Calculated properties

PBEsol+DMFT at 600 K with a fixed double counting gives SrNi2P4 in Fddd a relative DMFT spectral weight of the magnetic ions at the poorer gap edge (taken as 0 for no gap or a gap set by a wide band) of 0.00 % and an electronic heat capacity coefficient by DMFT of 7 mJ/(mol K²). PBEsol+DMFT at 600 K with a fixed double counting gives MgCoGa in Imma (double counting: fixed, bands: pbesol, kelvin: 600) a relative DMFT spectral weight of the magnetic ions at the poorer gap edge (taken as 0 for no gap or a gap set by a wide band) of 0.00 % and an electronic heat capacity coefficient by DMFT of 15.48 mJ/(mol K²). r2SCAN+DMFT at 600 K with a fixed double counting predicts that Ta2GaN in P6_3/mmc has a relative DMFT spectral weight of the magnetic ions at the poorer gap edge (taken as 0 for no gap or a gap set by a wide band) of 0.00 % and an electronic heat capacity coefficient by DMFT of 3.04 mJ/(mol K²). r2SCAN+DMFT at 600 K with a fixed double counting gives TaMn in R-3m a relative DMFT spectral weight of the magnetic ions at the poorer gap edge (taken as 0 for no gap or a gap set by a wide band) of 0.00 % and an electronic heat capacity coefficient by DMFT of 11.6 mJ/(mol K²).